DFT results

formula	space group	theory	remark	result
SrCaN	P2$_1$/m, no. 11	r2SCAN+rVV10	-	convex hull distance ΔE$_{hull}$ 10 meV/atom; cohesive energy (E$_{coh}$) 3.80 eV/atom; D(E$_F$) 0.27 per eV per atom; unrenormalised electronic heat capacity coefficient 1.92 mJ/(mol K²); crystallographic density D$_x$ 2.95 g/cm^3
Rh$_3$Al$_4$	R-3m, no. 166	DFT (r2SCAN)	-	convex hull distance ΔE$_{hull}$ 64 meV/atom; cohesive energy (E$_{coh}$) 5.36 eV/atom; D(E$_F$) 0.48 per eV per atom; unrenormalised electronic heat capacity coefficient 7.91 mJ/(mol K²); crystallographic density D$_x$ 6.77 g/cm^3
Y$_3$Cu$_4$Ge$_2$	P-62m, no. 189	DFT (r2SCAN)	-	convex hull distance ΔE$_{hull}$ 56 meV/atom; cohesive energy (E$_{coh}$) 4.51 eV/atom; D(E$_F$) 0.47 per eV per atom; unrenormalised electronic heat capacity coefficient 9.90 mJ/(mol K²); crystallographic density D$_x$ 6.72 g/cm^3
CeCuPH	P-3m1, no. 164	DFT (r2SCAN)	-	convex hull distance ΔE$_{hull}$ 0.0 meV/atom; cohesive energy (E$_{coh}$) 4.36 eV/atom; D(E$_F$) 0.29 per eV per atom; unrenormalised electronic heat capacity coefficient 2.68 mJ/(mol K²); crystallographic density D$_x$ 6.41 g/cm^3
Sc$_4$Pd$_2$CuIn	R-3m, no. 166	DFT (r2SCAN)	-	convex hull distance ΔE$_{hull}$ 38 meV/atom; cohesive energy (E$_{coh}$) 4.46 eV/atom; D(E$_F$) 0.60 per eV per atom; unrenormalised electronic heat capacity coefficient 11.28 mJ/(mol K²); crystallographic density D$_x$ 6.32 g/cm^3
Hf3TiZn12	P4/mmm	DFT (r2SCAN)	-	convex hull distance ΔE$_{hull}$ 28 meV/atom; cohesive energy (E$_{coh}$) 2.80 eV/atom; D(E$_F$) 0.56 per eV per atom; unrenormalised electronic heat capacity coefficient 21.0 mJ/(mol K²); crystallographic density D$_x$ 9.07 g/cm^3; formation enthalpy with spin-orbit coupling -0.215 eV/atom
Ba$_2$RhPdBi$_4$	Amm2, no. 38	r2SCAN+rVV10	-	convex hull distance ΔE$_{hull}$ 0.0 meV/atom; cohesive energy (E$_{coh}$) 3.84 eV/atom; D(E$_F$) 0.39 per eV per atom; unrenormalised electronic heat capacity coefficient 7.36 mJ/(mol K²); crystallographic density D$_x$ 9.12 g/cm^3; formation enthalpy with spin-orbit coupling -0.701 eV/atom
Y$_5$RhAu$_2$	Pbam, no. 55	DFT (r2SCAN)	-	convex hull distance ΔE$_{hull}$ 19 meV/atom; cohesive energy (E$_{coh}$) 4.85 eV/atom; D(E$_F$) 0.80 per eV per atom; unrenormalised electronic heat capacity coefficient 15.04 mJ/(mol K²); crystallographic density D$_x$ 7.74 g/cm^3; formation enthalpy with spin-orbit coupling -0.765 eV/atom
Sm$_3$TiSb$_5$	P6$_3$/mcm, no. 193	r2SCAN+rVV10	4f levels left out	convex hull distance ΔE$_{hull}$ 44 meV/atom; D(E$_F$) 0.35 per eV per atom; unrenormalised electronic heat capacity coefficient 7.38 mJ/(mol K²); crystallographic density D$_x$ 7.92 g/cm^3; formation enthalpy with spin-orbit coupling -1.070 eV/atom
Zr$_5$Co$_4$	C2/m, no. 12	DFT (r2SCAN)	-	convex hull distance ΔE$_{hull}$ 153 meV/atom; cohesive energy (E$_{coh}$) 5.39 eV/atom; D(E$_F$) 1.02 per eV per atom; unrenormalised electronic heat capacity coefficient 21.69 mJ/(mol K²); crystallographic density D$_x$ 7.48 g/cm^3
LaYCo4P4	P4/mmm	DFT (r2SCAN)	-	convex hull distance ΔE$_{hull}$ 0.0 meV/atom; cohesive energy (E$_{coh}$) 5.07 eV/atom; D(E$_F$) 0.44 per eV per atom; unrenormalised electronic heat capacity coefficient 10.5 mJ/(mol K²); crystallographic density D$_x$ 6.58 g/cm^3
Ca$_2$Pt$_2$Zn$_3$Ga	Cm, no. 8	DFT (r2SCAN)	-	convex hull distance ΔE$_{hull}$ 26 meV/atom; cohesive energy (E$_{coh}$) 3.55 eV/atom; D(E$_F$) 0.44 per eV per atom; unrenormalised electronic heat capacity coefficient 8.32 mJ/(mol K²); crystallographic density D$_x$ 7.98 g/cm^3; formation enthalpy with spin-orbit coupling -0.687 eV/atom
MoCrRh6	P4/mmm	DFT (r2SCAN)	-	convex hull distance ΔE$_{hull}$ 14 meV/atom; cohesive energy (E$_{coh}$) 5.41 eV/atom; D(E$_F$) 0.84 per eV per atom; unrenormalised electronic heat capacity coefficient 15.76 mJ/(mol K²); crystallographic density D$_x$ 11.49 g/cm^3
Hf$_2$ZrP	Cmcm, no. 63	DFT (r2SCAN)	-	convex hull distance ΔE$_{hull}$ 2 meV/atom; cohesive energy (E$_{coh}$) 6.34 eV/atom; D(E$_F$) 0.61 per eV per atom; unrenormalised electronic heat capacity coefficient 5.72 mJ/(mol K²); crystallographic density D$_x$ 10.26 g/cm^3; formation enthalpy with spin-orbit coupling -0.887 eV/atom
Rb$_3$PaNp$_2$S$_6$	C2/m, no. 12	r2SCAN+rVV10	-	convex hull distance ΔE$_{hull}$ 18 meV/atom; cohesive energy (E$_{coh}$) 4.99 eV/atom; D(E$_F$) 0.45 per eV per atom; unrenormalised electronic heat capacity coefficient 12.7 mJ/(mol K²); crystallographic density D$_x$ 5.69 g/cm^3; formation enthalpy with spin-orbit coupling -1.796 eV/atom
WCrCoIr	Pmmm, no. 47	DFT (r2SCAN)	-	convex hull distance ΔE$_{hull}$ 143 meV/atom; cohesive energy (E$_{coh}$) 5.83 eV/atom; D(E$_F$) 0.76 per eV per atom; unrenormalised electronic heat capacity coefficient 7.20 mJ/(mol K²); crystallographic density D$_x$ 15.37 g/cm^3; formation enthalpy with spin-orbit coupling -0.008 eV/atom